Calculated properties

| Formula | Space group | Case | Theory | Remark | Result |
|---|---|---|---|---|---|
| Zn4PS2I | I-42m | (102) surface | r2SCAN | - | surface energy per unit area 0.46 J/m^2 |
| Sn2Cd2K3Rb | Pm | - | r2SCAN | - | n(Rb 4p) per atom summed over filled states 6.0; VBM-referenced center of mass of the occupied Rb 4p partial DOS -12.53 eV; n(K 3p) per atom summed over filled states 6.0; VBM-referenced center of mass of the occupied K 3p partial DOS -15.39 eV; n(Cd 4d) per atom summed over filled states 10; VBM-referenced center of mass of the occupied Cd 4d partial DOS -8.99 eV |
| NiSiP2 | P-4m2 | neutral Si-on-P antisite, 32-atom cell, from the pure elements | HSE06 | doubtful: it includes the strain energy of another functional's geometry | formation enthalpy 1.03 eV |
| FeBa2TeO6 | C2/m | - | r2SCAN+U | has imaginary modes; without LO-TO splitting | maximum zone-center phonon frequency (no LO-TO splitting) 720 cm⁻¹ |
| LaBi3Se6 | P21/m | self-trapped electron | r2SCAN+rVV10 | no self-trapped carrier was found | EST 0.00 eV |
| Ba4SeS3 | Cmmm | missing Se atom | HSE06 | further charges may be stable | E(2+/1+) - E_VBM 1.76 eV; E_CBM - E(2+/1+) 1.23 eV; E(1+/0) - E_VBM 2.90 eV; E_CBM - E(1+/0) 0.09 eV |
| cubic strontium titanium oxide | Pm-3m | Cu dopant on a Sr site | HSE06 | The perfect crystal gains by a distortion that a defect or a carrier set off in another calculation, so it is probably unstable at 0 K, and these numbers are for the undistorted form | emission linewidth at 300 K for electron capture by the +1 charge state 0.73 eV |
| Ta5Ti2 | I4/mmm | - | EAM (force field) | - | bulk modulus K 158 GPa |
| HfZrPtN | P-6m2 | - | LAK | - | enthalpy of formation -1.31 eV atom⁻¹ |
| CoMn2Po3 | P6_3/mcm | - | r2SCAN | - | calculated density 8.89 g cm⁻³; E_compound − E_competing phases 147 meV atom⁻¹; E_coh 3.02 eV atom⁻¹; total DOS at the Fermi energy 0.40 per eV per atom |
| AuPS4 | P-1 | - | HSE06 + SOC | - | ratio of electrical conductivity to relaxation time along the highest-conductivity axis at 900 K without doping 7.8e-05 ×10¹⁸ per Ω m s; second-largest eigenvalue of the σ/τ tensor at zero doping and 900 K 4.4e-05 ×10¹⁸ per Ω m s; σ/τ (no doping, third principal direction, T = 900 K) 1.9e-05 ×10¹⁸ per Ω m s |
| non-crystalline 74.5ZnO·19.1SnO2·6.4In2O3 | - | - | r2SCAN+rVV10 | a learned potential made the glass; this method failed its lab check; its conductivities tend to be low | kAF (T = 600 K) 0.896 W/m·K |
| 6H-MoCr2Ba3O9 | - | - | r2SCAN with the gap of HSE06, with independent particles | - | imaginary part of the film's refractive index at 365 nm 1.37; refractive index n of the film at 365 nm 1.43 |
| non-crystalline 28.2Al2O3·47.4HfO2·24.4MgO | - | - | r2SCAN+rVV10 | a learned potential made the glass | mass density (ρ) 6.012 g cm⁻³; modulus of elasticity in tension 149.738 GPa; mean cation coordination number 5.303; mean nearest-neighbour bond distance 1.981 Å; per-atom formation energy -3.382 eV atom⁻¹ |
| B5PAs2Sb2(010) slab | Imm2 | 6.9 Å thick | r2SCAN | - | conduction band minimum below the vacuum level 4.66 eV |
| CuPt2Co | R-3m | - | r2SCAN | - | net spin moment 0.61 μB/atom |